First-principles data

PET-OMat-S (machine-learned potential) predicts that CuPt-ordered In2AsSb [R3m] has a unit cell volume (hexagonal axes) of 397.0 Å³ and a number of atoms in the cell of 12.
PET-OMat-S+D3(BJ) (machine-learned potential) predicts that brucite (MgH2O2) has a unit cell volume (Z = 1) of 39.55 Å³.
r²SCAN+rVV10 gives chalcopyrite AlCuTe2 a volume of the unit cell (16 atoms) of 432.5 Å³.
r²SCAN+rVV10 gives CsBaBiI6 [P312] a cell volume V of 482.4 Å³, a number of atoms in the cell of 9 and a volume per atom of 53.60 Å³.
DFT-PBEsol predicts that chalcopyrite MgGeAs2 has a conventional cell volume of 394.3 Å³ and a number of atoms in the cell of 16.
DFT (r2SCAN) gives Mn21Cr2C6 [P1] a cell volume V of 307.1 Å³, a number of atoms in the cell of 29 and a volume per atom of 10.59 Å³.
rVV10 predicts that Au2SnInSb [P3m1] has a volume of the conventional unit cell of 131.3 Å³ and a number of atoms in the cell of 5.
DFT (r2SCAN) predicts that ZrTiCo6Al4 [I4/mmm] has a unit cell volume of 301.4 Å³ and a number of formula units Z of 2.
DFT-PBE predicts that B2 GaRu [Pm-3m] has a volume of the conventional unit cell of 27.81 Å³ and a number of atoms in the cell of 2.
rVV10 predicts that CuTe [P4/nmm] has a conventional cell volume of 94.85 Å³ and a number of atoms in the cell of 4.
DFT (r2SCAN) predicts that Rb2TeCl2Br4 [I4/m] has a volume of the unit cell of 612.5 Å³ and a number of atoms in the cell of 18.
r²SCAN+D3(BJ) gives MoCl6 [P-31m] a conventional cell volume of 171.9 Å³ and a number of atoms in the cell of 7.
DFT (r2SCAN) gives RhEr2K3S6 [C2/m] a volume of the conventional unit cell of 563.3 Å³ and a number of atoms in the cell of 24.
r²SCAN+rVV10 predicts that Pb8O7S [Pm] has a conventional cell volume of 326.9 Å³ and a number of atoms in the cell of 16.
DFT-PBE gives Ge2Sb2Te5 [Cm] a unit cell volume of 593.4 Å³ and a number of atoms in the cell of 18.
PET-OMat-S (machine-learned potential) gives Ca2PdPtAu2Al4 [Amm2] a cell volume V (Z = 2) of 400.4 Å³.
MACE-MPA-0 (machine-learned potential) predicts that AlNbSc2C [P4/mmm] has a volume of the conventional unit cell (Z = 1) of 86.07 Å³.
hybrid DFT (HSE06) gives Bi2C3O9 [R-3c] a cell volume V (hexagonal axes) of 1167 Å³ and a number of formula units Z of 6.
PET-OMat-S (machine-learned potential) gives BiZnHgCl [P3m1] a conventional cell volume of 136.3 Å³ and a number of atoms in the cell of 4.
r²SCAN+SOC predicts that AgLuFr2I6 [Fm-3m] has a unit-cell volume (Z = 4) of 1742 Å³.
PBE+D3(BJ) gives MoSTe [R3m] a volume of the conventional unit cell (hexagonal axes) of 181.2 Å³ and a number of atoms in the cell of 9.
PET-MAD-S 1.6 (machine-learned potential) predicts that In2AlP2As [P3m1] has a volume of the unit cell (6 atoms) of 148.6 Å³.
rSCAN predicts that Mg2CdO3 [P-3m1] has a volume of the conventional unit cell (6 atoms) of 63.22 Å³.
DFT-PBEsol gives Zn3HgCdTe5 [R3m] a conventional cell volume (hexagonal axes) of 911.9 Å³ and a number of formula units Z of 3.